Simulation summary

Formula; Symmetry; System; Functional; Remark; Result; expt.
PuSn2; I41/amd; -; r2SCAN meta-GGA; -; "energy above hull 10 meV/atom; cohesive energy 3.74 eV/atom; states at Fermi level 0.95 per eV per atom; unenhanced Sommerfeld coefficient 6.69 mJ/(mol K²); density 10.16 g/cm³; formation energy with spin-orbit coupling -0.467 eV/atom"; -
vanadium disilicide; F222; spin-orbit: if heavy; r2SCAN with the coupling to phonons; -; Sommerfeld coefficient γ in r2SCAN, with any correction for spin-orbit coupling 3.76 mJ/(mol K²); VSi2 (P6222): Sommerfeld coefficient 6.06 mJ/(mol K²) (low-temperature specific heat)
ScNiAl; P63/mmc; -; PBEsol+DMFT; -; electronic heat capacity coefficient γ 4.386 mJ/(mol K²); -
MnInAl intermetallic; Pmmm; -; PBEsol+DMFT; -; electronic heat capacity coefficient γ 45.30 mJ/(mol K²); -
YVO3 (yttrium vanadium oxide); C2/c; -; r2SCAN+U; -; "isochoric heat capacity (50 K) 11.0 J/(mol K); isochoric heat capacity (100 K) 36.0 J/(mol K); isochoric heat capacity (200 K) 76.5 J/(mol K); isochoric heat capacity (298 K) 97.0 J/(mol K); isochoric heat capacity (600 K) 116.5 J/(mol K); isochoric heat capacity (1000 K) 121.5 J/(mol K)"; -
Sr2Ag5Ga5 intermetallic; Pmmm; -; r2SCAN, harmonic, at constant volume; -; harmonic heat capacity at 298 K by r2SCAN 292 J/(mol K); -
RuNi2Pt3; Amm2; -; PBEsol+DMFT; -; electronic heat capacity coefficient γ 36.084 mJ/(mol K²); -
Mg3AgIn intermetallic; Pm-3m; -; r2SCAN meta-GGA; -; "energy above hull 44 meV/atom; cohesive energy 2.20 eV/atom; states at Fermi level 0.29 per eV per atom; unenhanced Sommerfeld coefficient 3.40 mJ/(mol K²); density 4.66 g/cm³"; -
Tb6CoTe2 (terbium cobalt telluride); Pmc2_1; -; r2SCAN+rVV10; -; "energy above hull 3 meV/atom; states at Fermi level 0.68 per eV per atom; unenhanced Sommerfeld coefficient 14.49 mJ/(mol K²); density 8.92 g/cm³; net moment without 4f moments 0.00 μB per formula unit; formation energy with spin-orbit coupling -0.764 eV/atom"; -
CaLaCrVO6; Pc; -; harmonic phonons (r2SCAN, with PBEsol+U's Born charges); -; "vibrational entropy at 298 K by r2SCAN 192 J/(mol K); harmonic heat capacity at 298 K by r2SCAN 195 J/(mol K); highest phonon at Γ without the LO shift by r2SCAN 746 cm⁻¹; most imaginary phonon (negative, or 0 if there is none) by r2SCAN 0 cm⁻¹; lowest optical phonon at Γ (negative if imaginary) by r2SCAN 91 cm⁻¹; mean phonon frequency by r2SCAN 345 cm⁻¹"; -
TiAl3-type Pd3V; -; under biaxial strain of +2% in the (001) plane, other dimensions fixed; PBEsol+DMFT; -; electronic heat capacity coefficient γ 19.064 mJ/(mol K²); -
Fe3Ge2 (iron germanide); R-3m; -; r2SCAN meta-GGA; -; "vibrational entropy (50 K) 8.5 J/(mol K); vibrational entropy (100 K) 39.0 J/(mol K); vibrational entropy (200 K) 100.5 J/(mol K); vibrational entropy (298 K) 144.5 J/(mol K); vibrational entropy (600 K) 228.0 J/(mol K); vibrational entropy (1000 K) 290.5 J/(mol K)"; -
Cr5SnSe8 (chromium tin selenide); Cm; -; r2SCAN meta-GGA; -; "isochoric heat capacity (50 K) 106 J/(mol K); isochoric heat capacity (100 K) 225 J/(mol K); isochoric heat capacity (200 K) 308 J/(mol K); isochoric heat capacity (298 K) 329 J/(mol K); isochoric heat capacity (600 K) 344 J/(mol K); isochoric heat capacity (1000 K) 347 J/(mol K)"; -
InAl2P3 (indium aluminum phosphide); Imm2; -; DFT (PBEsol); -; "lowest optical phonon at the zone centre (negative if imaginary) 86.55 cm⁻¹; mean linear thermal expansion coefficient at 300 K 3.366 10⁻⁶/K; mean Grüneisen parameter at 300 K 0.500; heat capacity at constant pressure at 300 K 128.10 J/(mol K); entropy at 298.15 K 149.46 J/(mol K)"; -
CoSnSb (cobalt tin antimonide); F-43m; -; PBEsol+DMFT; -; electronic heat capacity coefficient γ 5.031 mJ/(mol K²); -
FeTi intermetallic; R-3m; -; PBEsol+DMFT; -; electronic heat capacity coefficient γ 1.528 mJ/(mol K²); FeTi (CsCl type, Pm-3m): Sommerfeld coefficient 0.18 mJ/(mol K²) (annealed)
MnTa4Se8; P63/mmc; -; r2SCAN meta-GGA; -; "energy above hull 0.0 meV/atom; cohesive energy 5.22 eV/atom; states at Fermi level 0.24 per eV per atom; unenhanced Sommerfeld coefficient 7.3 mJ/(mol K²); density 8.47 g/cm³; formation energy with spin-orbit coupling -0.962 eV/atom"; -
V3Rh5 intermetallic; Amm2; -; r2SCAN meta-GGA; -; "energy above hull 18 meV/atom; cohesive energy 5.57 eV/atom; states at Fermi level 0.60 per eV per atom; unenhanced Sommerfeld coefficient 11.36 mJ/(mol K²); density 10.28 g/cm³"; -
ScNiRhIn intermetallic; F-43m; -; r2SCAN meta-GGA; -; "energy above hull 54 meV/atom; cohesive energy 4.77 eV/atom; states at Fermi level 0.74 per eV per atom; unenhanced Sommerfeld coefficient 6.96 mJ/(mol K²); density 8.40 g/cm³"; -
SrNi4P3; P4/mmm; -; r2SCAN meta-GGA; -; "energy above hull 38 meV/atom; cohesive energy 4.55 eV/atom; states at Fermi level 0.60 per eV per atom; unenhanced Sommerfeld coefficient 11.28 mJ/(mol K²); density 5.76 g/cm³"; -
Ti2MnPt3 intermetallic; P4/mmm; -; r2SCAN meta-GGA; -; "energy above hull 9 meV/atom; cohesive energy 5.85 eV/atom; states at Fermi level 0.42 per eV per atom; unenhanced Sommerfeld coefficient 5.94 mJ/(mol K²); density 13.43 g/cm³; formation energy with spin-orbit coupling -0.902 eV/atom"; -
Au2AgCuBa4O8; I4/mmm; -; PBEsol+DMFT; doubtful: the cells may be in different spin or electronic states, so their differences needn't come from the stated change; electronic heat capacity coefficient γ 36.74 mJ/(mol K²); -
Cu3CoSe4 (copper cobalt selenide); P-43m; -; r2SCAN meta-GGA; -; "energy above hull 59 meV/atom; cohesive energy 3.52 eV/atom; states at Fermi level 0.38 per eV per atom; unenhanced Sommerfeld coefficient 7.20 mJ/(mol K²); density 5.72 g/cm³"; -
TaV5S2 (tantalum vanadium sulfide); Immm; -; r2SCAN meta-GGA; -; "energy above hull 146 meV/atom; cohesive energy 5.22 eV/atom; states at Fermi level 0.72 per eV per atom; unenhanced Sommerfeld coefficient 13.52 mJ/(mol K²); density 7.51 g/cm³; formation energy with spin-orbit coupling -0.567 eV/atom"; -